DFT results

| Crystal | Space group | Functional | Result |
|---|---|---|---|
| InLaSn6 | P4/mmm, #123 | r2SCAN | minimum Sn–Sn interatomic distance 3.22 angstrom; shortest In–Sn distance 3.24 angstrom; shortest La–Sn distance 3.44 angstrom |
| BK2NaO3 | C2, #5 | r2SCAN | shortest B–O distance 1.39 angstrom; shortest Na–O distance 2.29 angstrom; shortest K–O distance 2.53 angstrom |